Computed values

orthorhombic bismuth cobaltate in Pnma, orthorhombic
functional: r2SCAN+U
crystal density: 8.90 g/cm³
energy above the convex hull of competing phases: 102 meV atom⁻¹

trigonal Na$_{2}$BaMgP$_{2}$O$_{8}$ in P$\bar{3}$, trigonal
functional: r2SCAN
crystal density: 3.90 g/cm³
energy above the convex hull of competing phases: -28 meV atom⁻¹
cohesive energy: 5.34 eV per atom

HF + O=C(O)C(F)(F)Cl (240 °C, 15000 Pa)
functional: B3LYP-D3(BJ)
remark: the pressure is the additive's, beside 1,000 Pa of HF
helper TS energy on nitride: -0.45 eV
E(TS) on oxide with the co-reactant: 0.22 eV

rock-salt hafnium(III) nitride in Fm$\bar{3}$m, cubic, -3.6% equibiaxial strain in (110), other strain components zero
functional: PBE
calculated band-gap energy: 0.00 eV
measured: unstrained HfN (Fm-3m): band gap = 0 eV (a metal, no gap)